{"compound": "thortveitite (Sc2Si2O7)", "space_group": "C2/m", "method": "DFT (r2SCAN)", "elastic constant C46 [GPa]": 15.0}
{"compound": "orthorhombic Ti2AuC", "space_group": "Cmcm, #63", "method": "DFT (r2SCAN)", "interband contribution to ε2 at 0.5 eV": 67, "interband contribution to ε2 at 0.75 eV": 44, "interband contribution to ε2 at 1 eV": 27, "interband contribution to ε2 at 1.25 eV": 27, "interband contribution to ε2 at 1.5 eV": 21, "interband contribution to ε2 at 2 eV": 21}
{"compound": "triclinic ordered Ge0.3125Si0.6875", "space_group": "P1, #1", "system": "mobile electrons", "method": "HSE06 + SOC", "S (900 K, doping 1e+18 cm⁻³) [uV/K]": -608, "S (900 K, doping 1e+19 cm⁻³) [uV/K]": -443, "S (900 K, doping 1e+20 cm⁻³) [uV/K]": -251, "S (900 K, doping 1e+21 cm⁻³) [uV/K]": -94}
{"compound": "orthorhombic MnGeO2", "space_group": "Cmc2_1, #36", "system": "(010) biaxial strain, ε = +2%", "method": "LDA+U", "total magnetic moment per atom [Bohr magnetons per atom]": 0.00}